Compound, Method, ΔEv (CaHCl relative to CaO) [eV], ΔEc (CaHCl relative to CaO) [eV]
CaHCl (001)/CaO (100) interface, r2SCAN+rVV10 with HSE06 band edges, -2.15, -2.54